- ordered GaTe$_{0.5}$S$_{0.5}$ (P-6m2, #187), P3m1 order with 0% unlike pairs: r2SCAN+D3(BJ) formation energy -0.5 eV per atom
- MoCo$_5$Si$_4$ (P4/mmm, #123), on the lattice of MoRu5Si4: PBEsol net magnetic moment 0.4 μB per atom
- AgCd$_2$AlO$_4$ (I-42m, #121), $\mathrm{Cd_{Ag}}$, in equilibrium with the phases into which the crystal would decompose: r2SCAN with HSE06 band edges (remark: further charges may be stable; Its formation energy is below zero at every Fermi level, so either the crystal takes up this defect in bulk, or a competing phase that would limit it isn't listed) formation energy with Fermi level at valence band top (charge +1) -1.48 eV
- cubic ZnS(110)/monoclinic Cu$_2$GeS$_3$(010): r2SCAN+rVV10 work of separation 1.31 J/m², shortest distance across 2.28 Å, interface dipole -0.469 eV